MgFe2Pd8 (C2/m, monoclinic) by r2SCAN meta-GGA -> E_form -0.27 eV per atom
spinel cadmium aluminate (Fd-3m, cubic), (311) surface plane by r2SCAN meta-GGA -> surface energy 1.37 J m⁻²
BaSrMg4 (F-43m, cubic) by GGA-PBEsol -> B_0 25 GPa
YHgPb2 (P4/mmm, tetragonal) by r2SCAN meta-GGA -> Y 4d orbital occupancy per atom 2.2, DOS-weighted average of E − E_F over occupied Y 4d states -2.37 eV, Hg 5d orbital occupancy per atom 9.9, DOS-weighted average of E − E_F over occupied Hg 5d states -7.54 eV, Pb 6s orbital occupancy per atom 1.7, DOS-weighted average of E − E_F over occupied Pb 6s states -8.69 eV
cubic Li2Se(110)/tetragonal CuGaSe2(101) junction by r2SCAN+rVV10 with HSE06 band edges -> valence band step from CuGaSe2 to Li2Se -1.15 eV, conduction band step from CuGaSe2 to Li2Se 1.16 eV
Cs2AuBi (Cmcm) by B1WC -> calculated largest eigenvalue gap in the neighborhood of the Fermi level 1.599 eV, calculated energy gap between occupied and unoccupied states 1.599 eV
YAu4Zn3 (R-3m, rhombohedral) by r2SCAN meta-GGA -> modulus of rigidity 28.1 GPa, Young modulus 77.7 GPa, Poisson's ratio 0.38, ρ 12.4 g/cm^3, inverse volume compressibility 106 GPa, universal anisotropy factor A_U 1.9
MgAg2GeSe4 (I-4, tetragonal), (100) surface plane, d_slab = 5.9 Å by HISS -> surface EA 3.46 eV
ScInSe2 (R3m, rhombohedral) by r2SCAN+rVV10 with HSE06 band edges -> p-type pinning level above the valence band edge -0.74 eV, n-type pinning energy below the conduction band minimum 0.40 eV
orthorhombic MnFeP (Pnma, orthorhombic) by r2SCAN meta-GGA -> B_0 188 GPa
CaCu4As2 (R-3m, rhombohedral), holes by r2SCAN + SOC (remark: The undoped crystal's own electrons and holes change the coefficient by 10 μV/K or more up to 10²¹ per cm³ at 300 K, up to 10²¹ at 600 K and up to 10²¹ at 900 K, and the second set's often at heavier doping and lower temperature too. Those values, of which some even have their sign reversed, hang on the overlap, and on giving electrons and holes the same relaxation time. r2SCAN can close a real gap. HSE06 gives these bands no gap) -> S (900 K, doping 1e+18 cm⁻³) -22 uV/K, S (900 K, doping 1e+19 cm⁻³) -22 uV/K, S (900 K, doping 1e+20 cm⁻³) -22 uV/K, S (900 K, doping 1e+21 cm⁻³) -20 uV/K
ZrNbBeB3 (P3m1, trigonal) by r2SCAN meta-GGA -> total magnetic moment per atom 0.00 Bohr magnetons per atom
MgIrPdSn (F-43m, cubic) by r2SCAN meta-GGA -> mean Bader charge on magnesium atoms 1.63 e, mean Bader charge on iridium atoms -1.57 e, mean Bader charge on palladium atoms -0.74 e, mean Bader charge on tin atoms 0.68 e
SrAu2In5 (Immm) by r2SCAN meta-GGA -> DOS at E_F with SOC 0.33 per eV per atom
KCuF2 (R-3m) by mBEEF -> E_form -2.14 eV per atom
manganese aluminum (Pnma, orthorhombic) by r2SCAN meta-GGA -> elastic tensor component C11 230 GPa, elastic tensor component C12 57.9 GPa, elastic tensor component C13 16.0 GPa, elastic tensor component C22 241 GPa, elastic tensor component C23 29.3 GPa, elastic tensor component C33 238 GPa
columbite-type cadmium metavanadate by r2SCAN meta-GGA -> calculated band gap E_g 2.62 eV
AgBiP2Se6 (R-3, rhombohedral) by r2SCAN+rVV10 -> Ag 4d orbital occupancy per atom 9.9, normalized first moment of the occupied Ag 4d projected density of states about the VBM -3.04 eV, Bi 6s orbital occupancy per atom 2.0, normalized first moment of the occupied Bi 6s projected density of states about the VBM -10.42 eV, Bi 6p orbital occupancy per atom 2.3, P 3p orbital occupancy per atom 3.0
Y3PdZn2Al3 (P-62m, hexagonal) by r2SCAN meta-GGA -> ρ 5.380 g/cm^3, mean nearest-neighbor separation 2.772 Å, a-axis length 6.938 Å, cell parameter along the c axis 4.330 Å, average nearest-neighbor distance at the 9-coordinate Pd site 2.767 Å
Mg2AsN3 (Cmc21, orthorhombic), As-on-Mg antisite (AsMg) by r2SCAN with HSE06 band edges (remark: further charges may be stable) -> (+/3+) charge transition level above the VBM 1.26 eV, (+/3+) charge transition level below the CBM 2.84 eV, (0/+) charge transition level above the VBM 3.10 eV, (0/+) charge transition level below the CBM 1.00 eV, (-/0) charge transition level above the VBM 3.17 eV, (-/0) charge transition level below the CBM 0.93 eV
delafossite PtCoO2(11-20)/rutile CoF2(100) by r2SCAN+rVV10 -> minimum interfacial distance 1.87 Å, interfacial dipole -1.41 eV
NaCl-type erbium phosphide, electrons by r2SCAN + SOC (remark: The undoped crystal's own electrons and holes change the coefficient by 10 μV/K or more up to 10²⁰ per cm³ at 300 K, up to 10²⁰ at 600 K and up to 10²¹ at 900 K, and the second set's often at heavier doping and lower temperature too. Those values hang on the overlap, and on giving electrons and holes the same relaxation time. r2SCAN can close a real gap. In the DFT code and without spin-orbit coupling, HSE06 gives these bands no gap) -> S (600 K, doping 1e+18 cm⁻³) -9 uV/K, S (600 K, doping 1e+19 cm⁻³) -9 uV/K, S (600 K, doping 1e+20 cm⁻³) -12 uV/K, S (600 K, doping 1e+21 cm⁻³) -25 uV/K
ScHfMo4 (F-43m), at 2.5 GPa by TM -> density of electronic states g(E) within roughly 0.2 eV on either side of the Fermi level 0.735 states/eV per atom
Zr4TaAl3 (I4/mcm, tetragonal) by r2SCAN meta-GGA -> density of states at the Fermi energy 0.60 per eV per atom
fcc Ac(111)/hexagonal AlN(10-10) stack by r2SCAN+rVV10 with HSE06 band edges (remark: this method failed a lab check: a barrier's change between two metals on one substrate) -> Schottky barrier Φ_n 2.57 eV, Schottky barrier Φ_p 3.07 eV
HfTaMoO6 (P-31c, trigonal) by r2SCAN+U -> 1D u_rms(Hf) at 0 K 0.029 Å, 1D u_rms(Ta) at 0 K 0.027 Å, 1D u_rms(Mo) at 0 K 0.031 Å, 1D u_rms(O) at 0 K 0.052 Å
diamond cubic silicon (Fd-3m, cubic), substitutional Sb adjacent to the Ni interstitial (Sb_Si–Ni_i) by HSE06 hybrid DFT (remark: shallow levels aren't counted) -> sole stable charge state q 1 e
La2YTa3O12 (C2/c) by HSEsol -> clamped-ion dielectric permittivity ε(∞) 4.15, minimum optical phonon frequency at q = 0 83 cm-1, top of the phonon spectrum at Γ with the LO–TO correction applied 846 cm-1, static birefringence Δn(0) 1.70, lowest polar phonon frequency 146 cm-1
Mg30CdZnO32 (P4/mmm, tetragonal) by r2SCAN meta-GGA -> E_form -2.86 eV per atom
Cs2ZnSiTe4 (I-42m) by r2SCAN meta-GGA -> E_form -0.76 eV per atom
Ag2BiGaS4 (Pmn21, orthorhombic) by r2SCAN meta-GGA -> effective mass of electrons 0.54 m0
CdBeO2 (P21/c, monoclinic) by r2SCAN meta-GGA -> E_form -2.08 eV per atom